{"formula": "hexagonal CaPd6Sn4", "sg": "#187", "xc": "r²SCAN", "elastic constant C11 [GPa]": 148, "elastic constant C12 [GPa]": 115, "elastic constant C13 [GPa]": 99.5, "elastic constant C33 [GPa]": 140, "elastic constant C44 [GPa]": 29.0}
{"formula": "rock-salt YSe", "sg": "Fm-3m", "xc": "r²SCAN", "average imaginary part of the interband relative permittivity (800–2500 nm)": 2.0}
{"formula": "monoclinic Y6SbP2Se3", "sg": "#12", "xc": "r²SCAN", "formation energy from the elements [eV atom⁻¹]": -1.92}
{"formula": "MnTc3O8", "sg": "Cm", "case": "no spin", "xc": "r²SCAN", "formation energy from the elements [eV atom⁻¹]": -1.61}
{"formula": "orthorhombic MnIr5", "sg": "#65", "xc": "r²SCAN", "elastic constant C11 [GPa]": 517, "elastic constant C12 [GPa]": 199, "elastic constant C13 [GPa]": 223, "elastic constant C22 [GPa]": 495, "elastic constant C23 [GPa]": 201, "elastic constant C33 [GPa]": 507}
{"formula": "triclinic BiZrO4", "sg": "#2", "xc": "r²SCAN", "shear elastic modulus [GPa]": 42.7, "E-modulus [GPa]": 114, "Poisson's ratio": 0.34, "crystal density [g/cc]": 7.60, "modulus of hydrostatic compression [GPa]": 93.9, "universal anisotropy index A^U": 6.7}
{"formula": "monoclinic Cs3Sm2AcSe6", "sg": "#12", "xc": "r2SCAN+rVV10 shifted to the HSE06 gap", "refractive index extrapolated to infinite wavelength": 2.24, "electronic contribution to the dielectric constant": 5.02, "real refractive index (589 nm)": 2.38, "birefringence in the long-wavelength limit": 0.077, "birefringence (λ = 589 nm)": 0.107, "Abbe's number": 11}
{"formula": "orthorhombic Ni2AgIn3", "sg": "#65", "xc": "r2SCAN+rVV10", "atomic volume [Å^3/atom]": 18.5}